Simulation summary

We ran r²SCAN on LuUCu4Si4 (P4/mmm) and found that its avg. Bader charge (Lu) is 1.70 e, its avg. Bader charge (U) is 1.49 e, its avg. Bader charge (Cu) is -0.31 e and its avg. Bader charge (Si) is -0.49 e.
We ran r²SCAN on Rb$_2$USb$_3$O$_{12}$ (R$\bar{3}$m) and found that its ρλ product along the least favorable axis is 86.8 ×10⁻¹⁶ Ω m² and its transport spin polarization is -99 %.
We ran r²SCAN on BaZnF4 (Cmc21) and found that its magnetic moment per atom is 0.00 μ_B/atom.
We ran PET-OMat-S+D3(BJ) (machine-learned potential) on ZrSn$_2$S$_4$Se$_2$ (Cm) and found that its frequency of the lowest Γ-point optical mode (negative values denote imaginary frequencies) is 40.54 cm⁻¹.
We ran r²SCAN on Sc$_2$Ru$_3$Ga$_3$ (Pmmm) and found that its interband ε$_2$ at 3 eV is 16 and its interband ε$_2$ at 5 eV is 11.
We ran r²SCAN on tetragonal rutile SnO$_2$ (+0.8% uniaxial strain along [110]) and found that its frequency of the lowest Γ-point optical mode (negative values denote imaginary frequencies) is 123.1 cm⁻¹.
When BaFeC (P4/nmm) is calculated with r²SCAN+rVV10, the real permittivity ε′ at 633 nm is 0.68 and the ε$_2$ at 633 nm is 14.
When Ni3Sn-type UPt$_3$ is calculated with r²SCAN, the ρλ product along the least favorable axis is 20.6 ×10⁻¹⁶ Ω m² and the transport spin polarization is -9 %.
We ran r²SCAN+rVV10 on In$_2$Se$_5$ (Cc) and found that its shear modulus is 10.0 GPa, its elastic modulus (E) is 25.9 GPa, its Poisson's ratio is 0.29, its ρ is 5.35 g/cm3, its hydrostatic bulk modulus is 20.4 GPa and its universal anisotropy index A^U is 0.80.
When Rb$_2$SnAs$_2$ (Ibam) is calculated with HSE, the calculated smallest valence-to-conduction band separation at the same k-point is 1.87 eV.
We ran r²SCAN on Zr$_2$Cu$_4$GaAl (P$\bar{3}$m1) and found that its elastic modulus c$_{11}$ is 238 GPa, its elastic modulus c$_{12}$ is 97.4 GPa, its elastic modulus c$_{13}$ is 87.9 GPa, its elastic modulus c$_{33}$ is 237 GPa, its elastic modulus c$_{44}$ is 68.7 GPa and its elastic modulus c$_{14}$ is 6.1 GPa.
When Se$_{\mathrm{i}}$ in Zn$_2$TeSe (I$\bar{4}$2d) is calculated with r²SCAN+rVV10 with HSE06 band edges (remark: further charges may be stable), the trap level E$_t$ − E$_v$ (0/2+) is 0.17 eV and the trap depth E$_c$ − E$_t$ (0/2+) is 2.11 eV.
We ran r²SCAN on Ca$_6$Pt$_5$ (Immm) and found that its ρ is 8.09 g/cm3, its E$_{compound}$ − E$_{competing}$ phases is 38 meV/atom, its E$_{coh}$ per atom is 4.63 eV per atom and its electronic DOS g(E$_F$) is 0.27 per eV per atom.
We ran r²SCAN on Sc$_3$BC$_3$ (P4/mmm) and found that its minimum B–C interatomic distance is 1.45 Å and its minimum Sc–C interatomic distance is 2.17 Å.
We ran r²SCAN on CaRuRhGe$_2$ (I$\bar{4}$m2) and found that its mean ε2 over 800–2500 nm (interband only, no Drude term) is 17.
When Y$_3$AsP$_2$ (I4/mmm) is calculated with r²SCAN (remark: metallic, and in good metals electrons carry most of the heat), the B/G ratio is 1.41, the v$_l$ is 5.97 km/s, the transverse acoustic velocity is 3.61 km/s, the v$_m$ is 3.99 km/s, the Debye temperature (Θ$_D$) is 414 K and the amorphous limit of the lattice thermal conductivity is 0.89 W/mK.
When Pd$_2$PTe$_2$ (P6$_3$/mmc) is calculated with r²SCAN+rVV10, the phosphorus 3p density of states at the Fermi energy per eV per phosphorus atom is 0.48, the palladium 4d density of states at the Fermi energy per eV per palladium atom is 0.35, the tellurium 5s density of states at the Fermi energy per eV per tellurium atom is 0.034 and the tellurium 5p density of states at the Fermi energy per eV per tellurium atom is 0.56.
When BiCdS$_2$Br (C2/m) is calculated with r²SCAN, the elastic modulus c$_{44}$ is 18.8 GPa, the elastic modulus c$_{55}$ is 21.6 GPa, the elastic modulus c$_{66}$ is 26.1 GPa, the elastic modulus c$_{15}$ is 4.0 GPa, the elastic modulus c$_{25}$ is 4.4 GPa and the elastic modulus c$_{35}$ is -1.5 GPa.
We ran GGA-PBEsol on Y$_{\mathrm{Sc}}^{×}$ (site 2 of 2) in YSc$_3$Al$_2$N$_6$ (C2/m) (36-atom cell, from the pure elements) and found that its E$_f$ is 0.87 eV.
We ran r²SCAN with HSE06 band edges on Mo$_{\mathrm{Nd}}$ in NdMoO$_4$Br (P$\bar{1}$) (site 2i at 0.1 0.36 0.23) (remark: further charges may be stable; 4f levels left out) and found that its trap level E$_t$ − E$_v$ (1-/0) is 2.67 eV and its trap depth E$_c$ − E$_t$ (1-/0) is 0.39 eV.
When Sr$_2$LaGe$_3$O$_9$ (P$\bar{3}$m1) is calculated with r²SCAN+rVV10, the enthalpy of formation is -2.56 eV per atom.
When Gd$_3$(BO$_3$)S$_3$ (P$\bar{1}$) is calculated with r²SCAN, the effective mass of electrons at an angle of 8° to [1$\bar{1}$0] is 0.51 m_e, the effective mass of electrons at an angle of 27° to [110] is 0.53 m_e and the electron effective mass perpendicular to the ab plane is 40 m_e.
When CuAu4Zn3 (I4/mmm) is calculated with r²SCAN, the enthalpy of formation is -0.19 eV per atom.
Experimentally, Ni2FeGa (orthorhombic martensite) has a saturation moment per atom of 0.792 μB (5 K). We ran r²SCAN on L10 Ni2FeGa (I4/mmm) and found that its magnetic moment per atom is 1.04 μ_B/atom.
When electrons in BaLa2PdO5 (P4/mbm) is calculated with HSE06 + SOC, the thermopower at 600 K for a doping level of 1e+18 cm⁻³ is -816 μV/K, the thermopower at 600 K for a doping level of 1e+19 cm⁻³ is -618 μV/K, the thermopower at 600 K for a doping level of 1e+20 cm⁻³ is -419 μV/K and the thermopower at 600 K for a doping level of 1e+21 cm⁻³ is -218 μV/K.
We ran MS0 on Y$_3$Pt$_{12}$Ga (P4/mmm) and found that its near-Fermi-level density of states (DOS, window half-width ≈ 0.4 eV) is 0.596 states/eV per atom.
We ran r²SCAN on SrCa$_3$Mg$_4$Si$_8$O$_{24}$ (P2) and found that its energy above hull (E$_{hull}$) is 2 meV/atom, its E$_{coh}$ per atom is 6.20 eV per atom and its ρ is 3.41 g/cm3.
When conduction-band electrons in Li$_2$GeF$_6$ (P4$_2$/mnm) is calculated with r²SCAN + SOC, the thermopower at 300 K for a doping level of 1e+18 cm⁻³ is -471 μV/K, the thermopower at 300 K for a doping level of 1e+19 cm⁻³ is -276 μV/K, the thermopower at 300 K for a doping level of 1e+20 cm⁻³ is -107 μV/K and the thermopower at 300 K for a doping level of 1e+21 cm⁻³ is -26 μV/K.
When F-43m SiGe(110) on F-43m ZnS(110) is calculated with r²SCAN+rVV10 (remark: not checked against measurements), the valence band offset of SiGe with respect to ZnS is 1.96 eV.
We ran r²SCAN+U on TlVF$_4$ (P2$_1$/m) and found that its unsigned on-site spin magnetic moment (V, w/ SOC) is 1.51 μ_B.
We ran r²SCAN+rVV10 on C8H7F3O (P212121) and found that its atomic volume is 9.8 Å³/atom.
We ran r²SCAN with the coupling to phonons on Sc$_2$Cu$_5$Ga$_3$ (Cmc2$_1$) and found that its r2SCAN electronic specific heat coefficient γ, including any spin-orbit correction is 7.92 mJ/(mol K²).